DFT-r2SCAN run on CaScPd2Ga2 [P-3m1] finished: reflectance (λ = 450 nm) = 47 %, reflectance (λ = 550 nm) = 53 %, reflectance (λ = 633 nm) = 63 %, reflectance (λ = 650 nm) = 63 %
r²SCAN+rVV10 run on TaNi2Te2S [P21/m] finished: per-atom electron population of the occupied Ni(3d) states = 8.9, occupied Ni 3d band center relative to the Fermi level = -1.92 eV, per-atom electron population of the occupied Ta(5d) states = 4.1, occupied Ta 5d band center relative to the Fermi level = -3.07 eV, per-atom electron population of the occupied Te(5s) states = 1.8, occupied Te 5s band center relative to the Fermi level = -11.60 eV
DFT-r2SCAN run on Ga₃PdEu [Cmcm] finished: Eu-5d N(EF) per eV per Eu atom = 0.31, Eu-4f N(EF) per eV per Eu atom = 0.78, Pd-4d N(EF) per eV per Pd atom = 0.15, Ga-4s N(EF) per eV per Ga atom = 0.026, Ga-4p N(EF) per eV per Ga atom = 0.20
r²SCAN+rVV10 run on orthorhombic SrSi₆N₈(100)/orthorhombic Ag₃PS₄(100) junction finished: separation work = 0.94 J/m2, shortest interatomic distance across the interface = 2.11 Å, dipole potential step across the interface = 0.48 eV
DFT-r2SCAN run on 6H-zinc sulfide finished: calculated smallest direct band-gap energy Eg,dir = 2.73 eV [measured: band gap 3.84 eV (6H)]
GAM run on Pd₄MgCa₂Sb₃ [P4̄m2], neutral Ca_Sb center (5-fold site), calculated in a cell of 30 atoms finished: average DOS within approximately ±0.4 eV of the Fermi level = 0.436 states/eV per atom
DFT-r2SCAN run on Sn₂InAu [P4/mmm] finished: ΔHf = 0.06 eV per atom
r²SCAN+U run on MnCuSbO₆ [P4₂nm] finished: NN Mn–O separation = 1.88 Å, NN Cu–O separation = 1.96 Å, NN Sb–O separation = 1.97 Å
MACE-MPA-0 (machine-learned potential) run on BiScIn [P4/nmm] finished: elastic constant C44 = 15.59 GPa, ν_VRH = 0.309, longitudinal wave velocity of the polycrystalline aggregate = 2.827 km s⁻¹, polycrystalline transverse sound velocity = 1.486 km s⁻¹, Debye temperature (elastic) = 163.6 K
r²SCAN+D3 run on NiCr2O4 [Fd-3m] (remark: D3 may have made this false) finished: ΔHf = -2.06 eV per atom [measured: formation enthalpy -1375.7 kJ/mol (cubic, 298 K)]
HISS run on Au₂HfSr [P4/mmm], at the lattice parameters of SrHfPd₂ finished: lowest optical-branch frequency at the BZ center (negative for an imaginary mode) = 79.31 cm-1
r²SCAN+U run on KNiCl₃ (potassium nickel trichloride) [P6₃/mmc] finished: magnetic moment = 0.00 μ_B/atom
r²SCAN+rVV10 with HSE06 band edges run on hexagonal WS₂(0001)/rhombohedral NaInSe₂(011̄2), fit 2 finished: barrier height for holes going from the film to the substrate = 1.21 eV, barrier height for electrons going from the substrate to the film = 0.937 eV
DFT-r2SCAN run on GaMoTi₃ [C2/m] finished: ρλ along the worst axis = 37.2 ×10⁻¹⁶ Ω m²
r²SCAN+U run on Rh₂MnO₆ [P4₂/mnm] finished: magnetic moment on the manganese atom = 2.62 Bohr magnetons, magnetic moment on the rhodium atom = -0.45 Bohr magnetons
DFT-r2SCAN run on MoTaMnO₆ [P4₂nm] finished: mean atomic spin moment of manganese including its induced spin density = 4.71 Bohr magnetons, mean atomic spin moment of molybdenum including its induced spin density = 1.02 Bohr magnetons
r²SCAN+rVV10 run on hexagonal PdTe(101̄0)/orthorhombic AlGaN₂(100) [wurtzite (11-20)] junction (remark: this method failed a lab check: work of separation) finished: separation work = 0.805 J/m2
DFT (LDA) run on L12 SnPt₃ [Pm3̄m], Mo_Sn center, 1 in every 8 substituted finished: average DOS within approximately ±0.4 eV of the Fermi level = 0.543 states/eV per atom, spin polarisation of the electronic states near the Fermi level = 5.87 %, total spin magnetic moment of the cell = 0.828 Bohr magnetons, maximum spin magnetic moment on a single atom = 0.508 Bohr magnetons
DFT-r2SCAN run on NbCuP2 [Pnma] finished: calculated VBM–CBM gap = 0.00 eV
r²SCAN+rVV10 run on Tl3OI [P63/mmc] finished: convex hull distance ΔE_hull = 0.0 meV per atom, E_coh = 2.98 eV per atom, calculated density = 8.80 g/cc, SOC-corrected formation energy = -0.623 eV per atom
GAM run on MoSnO4 [P213] finished: calculated VBM–CBM gap = 3.29 eV
SevenNet-l3i5 (machine-learned potential) run on NbTi₃B₄ [Cm] finished: Hill shear modulus = 132.6 GPa, polycrystalline Young's modulus (Hill) = 328.5 GPa, Γ-point frequency of the computational cell's topmost phonon branch = 627.8 cm-1, energy of mixing ΔE_mix (reference states: NbB and TiB, both in space group Cmcm) = -6.274 meV per atom, ν_VRH = 0.239, longitudinal wave velocity of the polycrystalline aggregate = 8.506 km s⁻¹
r²SCAN+rVV10 shifted to the HSE06 gap run on C14H9BrN2 [P21] finished: long-wavelength index of refraction = 1.98, ε_inf = 3.91, 589 nm refractive index = 2.11, long-wavelength refractive-index anisotropy = 0.086, optical anisotropy Δn (589 nm) = 0.172, Abbe coefficient = 8.2
DFT-r2SCAN run on Zr₂Pd/GaP(110) interface finished: energy per unit interface area = -1.18 J/m2